Within r²SCAN+SOC, InGeSbI6 (#149) is found to have a conventional cell volume (9 atoms) of 387.3 Å³ and a volume per atom of 43.04 Å³.
Al4GeO8 (#12) was studied in rigid-ion Morse (force field), where its unit cell volume equals 248.8 Å³ and its number of formula units Z equals 2.
Re6SnGeC2 (P4/mmm) was studied in PBE, where its cell volume equals 139.4 Å³ and its number of formula units Z equals 1.
Within MACE-MPA-0 (machine-learned potential), Sc2MnIr2Sn (#164) is found to have a unit cell volume of 102.5 Å³ and a number of atoms in the cell of 6.
Within HSE06, In5Ge (#10) is found to have a conventional cell volume (Z = 1) of 153.1 Å³.
Within r²SCAN+rVV10, sodium orthoniobate (Na3NbO4) (#5) is found to have a volume of the conventional unit cell of 387.2 Å³ and a number of atoms in the cell of 32.
LiAgIn2Se4 (I-4) was studied in r²SCAN+rVV10, where its volume of the conventional unit cell (16 atoms) equals 427.2 Å³.
Within HISS, Nb3Rh (#225) is found to have a volume of the conventional unit cell (Z = 4) of 262.4 Å³ and a volume per atom of 16.40 Å³.
TaVCN (#156) was studied in PBE, where its volume of the unit cell (Z = 1) equals 40.90 Å³.
La2Mg6Ge3 (P-62m) was studied in r2SCAN, where its unit cell volume (11 atoms) equals 258.1 Å³.
Within revPBE, Cu3Au-type VPt3 is found to have a unit-cell volume (Z = 1) of 60.97 Å³ and a volume per atom of 15.24 Å³.
Within rev-vdW-DF2, GeSb2Se2Te2 (R3m) is found to have a volume of the unit cell (hexagonal axes, Z = 3) of 598.1 Å³.
Within r2SCAN, BaRu2Al9 (P6/mmm) is found to have a conventional cell volume of 231.8 Å³ and a number of atoms in the cell of 12.
MgMn2Zn3Se6 (P-62m) was studied in PBEsol, where its volume of the conventional unit cell equals 271.5 Å³ and its number of formula units Z equals 1.
InHfTi2N4 (P2/m) was studied in CHGNet 0.3.0 (machine-learned potential), where its unit cell volume (8 atoms) equals 87.66 Å³.
Within SOGGA, RuRhP (F-43m) is found to have a cell volume V (12 atoms) of 163.6 Å³ and a volume per atom of 13.64 Å³.
Within PBE, MnCoAsP7 (#9) is found to have a unit-cell volume (Z = 4) of 612.8 Å³.
Bi2MoO5 (#14) was studied in r²SCAN+rVV10, where its unit-cell volume (64 atoms) equals 938.2 Å³.
Within rev-vdW-DF2, Heusler Co2MnGa (#225) is found to have a conventional cell volume of 182.0 Å³ and a number of formula units Z of 4.
Within r2SCAN, Mg2Sc2Pd3Pt9 (#139) is found to have a cell volume (Z = 2) of 494.5 Å³.
CaPd6Sn4 (R-3m) was studied in r²SCAN+rVV10, where its volume of the conventional unit cell (hexagonal axes, 33 atoms) equals 605.6 Å³.
Within HSE06, Nb3CoIr2Al6 (Cmmm) is found to have a unit cell volume of 349.8 Å³, a number of atoms in the cell of 24 and a volume per atom of 14.57 Å³.
RuAlO4 (#14) was studied in CHGNet 0.3.0 (machine-learned potential), where its cell volume equals 121.4 Å³ and its number of atoms in the cell equals 12.
Within AM05, Mg4La2PtAg (#38) is found to have a volume of the conventional unit cell (Z = 2) of 376.9 Å³ and a volume per atom of 23.55 Å³.